| Crystal | Symmetry | Theory | Remark | Energy relative to the composition-weighted average of Sc<sub>3</sub>RhZn<sub>2</sub> and La<sub>3</sub>RhZn<sub>2</sub> in their P4/mmm forms [meV atom⁻¹] |
|---|---|---|---|---|
| La<sub>2</sub>ScRhZn<sub>2</sub> | No. 139 | PET-MAD-S 1.6 (machine-learned potential) | doubtful: the cell and its end members may not have kept one structure | 64.91 |